Simulation summary

K₃NaW₂O₈ (space group C2/c, no. 15) by DFT (r2SCAN) => electronic permittivity by r2SCAN 2.60
HgCd3Te4 (space group P-43m) by DFT (r2SCAN) => electronic permittivity by r2SCAN 8.77
Ca₃WO₆ (tricalcium tungstate) (space group R-3, no. 148) by DFT (r2SCAN) => electronic permittivity by r2SCAN 3.72
Y2BiScO6 (space group R-3) by DFT (r2SCAN) => electronic permittivity by r2SCAN 4.68
Na2Bi4O7 (space group P-1) by DFT (r2SCAN) => electronic permittivity by r2SCAN 4.37
HgZnBe₂Te₄ (space group P-4m2, no. 115) by DFT (r2SCAN) => electronic permittivity by r2SCAN 8.32
MgTiAs₂O₆ (space group P3m1, no. 156) by DFT (r2SCAN) => electronic permittivity by r2SCAN 4.35
Li₂BaSiS₄ (space group I-42m, no. 121) by DFT (r2SCAN) => electronic permittivity by r2SCAN 4.31
MgScAlO₄ (space group P2₁/m, no. 11) by DFT (r2SCAN) => electronic permittivity by r2SCAN 3.39
CdZn₄Se₅ (space group I-4m2, no. 119) by DFT (r2SCAN) => electronic permittivity by r2SCAN 6.45
La₃In₅O₁₂ (space group Ia-3d, no. 230) by DFT (r2SCAN) => electronic permittivity by r2SCAN 4.20
CuIn₃Se₅ (space group P1, no. 1) by DFT (r2SCAN) => electronic permittivity by r2SCAN 8.56
Hf2TiO6 (space group Pbcn) by DFT (r2SCAN) => electronic permittivity by r2SCAN 5.03
Y₂NF₃ (space group P-4m2, no. 115) by DFT (r2SCAN) => electronic permittivity by r2SCAN 3.72
Zn3BeTe4 (space group Pmn21) by DFT (r2SCAN) => electronic permittivity by r2SCAN 7.47
NaBi₃S₅ (space group P-1, no. 2) by DFT (r2SCAN) => electronic permittivity by r2SCAN 9.88
Cu₂CdGeSe₃S (space group Cm, no. 8) by DFT (r2SCAN) => electronic permittivity by r2SCAN 10.83
Tl4As2O7 (space group P-3m1) by DFT (r2SCAN) => electronic permittivity by r2SCAN 4.65
BaGa₂SiSe₆ (space group P1, no. 1) by DFT (r2SCAN) => electronic permittivity by r2SCAN 6.05
alpha-strontium metatantalate by DFT (r2SCAN) => electronic permittivity by r2SCAN 4.46
AgZnGaS₃ (space group P2₁, no. 4) by DFT (r2SCAN) => electronic permittivity by r2SCAN 5.89